Calculated properties

compound & symmetry & method & result \\
\hline
Ag4TeO5 & I4/m & r2SCAN & unit cell volume (20 atoms) 275.0 Å³; volume per atom 13.75 Å³ \\
PbGe5 & C2/m & PBEsol & unit cell volume 616.3 Å³; number of formula units Z 4; volume per atom 25.68 Å³ \\
Ca5As8 & C2/m & LDA & unit cell volume (Z = 2) 625.7 Å³; volume per atom 24.07 Å³ \\
KMnH3 & P6_3/mmc & r2SCAN & unit cell volume 144.7 Å³; number of atoms in the cell 10; volume per atom 14.47 Å³ \\
TaSTe & F-43m & MACE-MPA-0 (machine-learned potential) & unit cell volume (48 atoms) 1208 Å³ \\
Ga3PAs2 & I-4m2 & PBEsol & unit cell volume (Z = 2) 261.2 Å³ \\
CdPdO3 & R-3 & r2SCAN & unit cell volume (hexagonal axes, Z = 6) 365.7 Å³ \\
Cu5AgP & P4/mmm & optB88-vdW & unit cell volume 96.02 Å³; number of atoms in the cell 7 \\
InTe & P6_3/mmc & LDA & unit cell volume 267.5 Å³; number of atoms in the cell 8 \\
ScInBiO2 & I4mm & r²SCAN+rVV10 & unit cell volume (10 atoms) 179.8 Å³; volume per atom 17.98 Å³ \\
Pb2ZnReO6 & I4/m & r2SCAN & unit cell volume (20 atoms) 254.2 Å³ \\
KBiPb & Imma & vdW-DF-cx & unit cell volume 427.8 Å³; number of atoms in the cell 12; volume per atom 35.65 Å³ \\
cubic BaZrO3 & - & rigid-ion Morse (force field) & unit cell volume 73.89 Å³; number of formula units Z 1 \\
Cu2GeS3 & Imm2 & r2SCAN & unit cell volume 219.6 Å³; number of formula units Z 2 \\
InVO4 & F-43m & HSE06 & unit cell volume 623.8 Å³; number of atoms in the cell 24; volume per atom 25.99 Å³ \\
Au6SnSb & Pmm2 & rev-vdW-DF2 & unit cell volume 162.5 Å³; number of atoms in the cell 8 \\
CdHgSe2 & P3m1 & Stillinger-Weber (force field) & unit cell volume 111.6 Å³; number of atoms in the cell 4; volume per atom 27.91 Å³ \\
Cd7S4TeSe2 & Cm & r2SCAN & unit cell volume 772.5 Å³; number of formula units Z 2; volume per atom 27.59 Å³ \\
LuYO4 & Cm & BLYP & unit cell volume (12 atoms) 158.8 Å³; volume per atom 13.24 Å³ \\
Hf3TiS8 & R-3m & r²SCAN+rVV10 & unit cell volume (hexagonal axes) 798.5 Å³; number of atoms in the cell 36 \\
Nb2W & I4/mmm & PET-OMat-S (machine-learned potential) & unit cell volume 105.0 Å³; number of atoms in the cell 6 \\
CaEuAgSi3 & Fmmm & r2SCAN & unit cell volume (Z = 8) 1048 Å³ \\
LiMn31Si8B12 & Pm & r2SCAN & unit cell volume (Z = 1) 566.3 Å³; volume per atom 10.89 Å³ \\
La2Zn6Sn3 & P-62m & PET-OMat-S (machine-learned potential) & unit cell volume (11 atoms) 246.9 Å³; volume per atom 22.45 Å³ \\